Calculated properties

| compound | symmetry | functional | result |
|---|---|---|---|
| Au₂P₂Se₆ | C2/m, #12 | r2SCAN+rVV10 | mean Au Bader volume 21.8 Å³; mean P Bader volume 15.0 Å³; mean Se Bader volume 29.0 Å³ |
| GaZnTm | P6₃/mmc, #194 | r2SCAN meta-GGA | mean Tm Bader volume 16.4 Å³; mean Zn Bader volume 18.5 Å³; mean Ga Bader volume 22.6 Å³ |
| Mg3NbPt4 | P4/mmm | r2SCAN meta-GGA | mean Mg Bader volume 5.1 Å³; mean Nb Bader volume 13.1 Å³; mean Pt Bader volume 24.2 Å³ |
| IrFe₅ | Cmmm, #65 | r2SCAN meta-GGA | mean Fe Bader volume 11.3 Å³; mean Ir Bader volume 18.1 Å³ |